| Crystal | Space group | Theory | Remark | Result |
|---|---|---|---|---|
| Al1 Rh2 Ti1 | P6_3/mmc | r2SCAN meta-GGA | - | volume of the conventional unit cell (Z = 2) 121.2 Å³ |
| ordered TiGa0.5Al1.5 | R-3m | r²SCAN+SOC | - | unit cell volume (hexagonal axes) 281.0 Å³; number of atoms in the cell 18; volume per atom 15.61 Å³ |
| Cu4 La1 O8 Sc2 Y1 | C2/m | DFT (PBEsol) | doubtful: it relaxed to a cell whose proportions differ from the given one's by over 8% | unit-cell volume 464.1 Å³; number of formula units Z 2 |
| BeNiS2 | P42/mmc | r²SCAN+rVV10 | - | unit-cell volume 119.4 Å³; number of atoms in the cell 8 |
| cubic calcium zirconate | - | WC | - | cell volume V (Z = 1) 69.05 Å³; volume per atom 13.81 Å³ |
| As4 B1 Ga4 N1 | Imm2 | DFT (PBEsol) | - | unit cell volume 367.9 Å³; number of atoms in the cell 20 |
| lithium triniobate | C2/c | HSE06 hybrid DFT | - | conventional cell volume (Z = 4) 549.6 Å³ |
| PbSWO6 | P3 | optB88-vdW | - | unit cell volume (9 atoms) 130.6 Å³; volume per atom 14.52 Å³ |
| C3 V4 | Cmmm | PET-MAD-S 1.6 (machine-learned potential) | - | unit cell volume 137.8 Å³; number of atoms in the cell 14 |
| Ca2 Ga9 Ru5 | I4/mmm | r2SCAN meta-GGA | - | volume of the conventional unit cell 504.3 Å³; number of atoms in the cell 32 |
| Cd1 La1 Mg1 Sc1 | Imm2 | MACE-MPA-0 (machine-learned potential) | - | unit-cell volume (Z = 2) 213.3 Å³ |
| Pb1 Si3 | P2/m | r2SCAN meta-GGA | - | volume of the unit cell 193.2 Å³; number of atoms in the cell 8 |
| Ca1 Hf2 O6 Sr1 | P4/mmm | r2SCAN meta-GGA | - | volume of the conventional unit cell 137.8 Å³; number of formula units Z 1; volume per atom 13.78 Å³ |
| K2Na4Sr12O15 | P-3m1 | vdW-DF-cx | - | unit cell volume (33 atoms) 569.9 Å³; volume per atom 17.27 Å³ |
| Cd1 Cu2 Hf1 Te4 | P-42m | HSEsol | - | cell volume (8 atoms) 243.2 Å³ |
| Al5 As1 In2 P6 | R3m | PET-OMAD-S (machine-learned potential) | - | unit cell volume (hexagonal axes, Z = 3) 929.8 Å³; volume per atom 22.14 Å³ |